First-principles data

Meep, on r²SCAN with the gap of HSE06 run on MgZrN₂ (I4₁/amd, No. 141) finished: flat-lens zone efficiency at λ = 633 nm = 79.5 %